Computed values

GGA-PBEsol predicts that tetragonal V$_3$NbCo$_2$ (P4/mmm, #123) has a unit-cell volume of 76.88 Å³ and a number of atoms in the cell of 6.
HSE06+D3 gives triclinic C$_{18}$H$_{22}$N$_2$O$_4$ (P-1, #2) a unit-cell volume (46 atoms) of 400.6 Å³.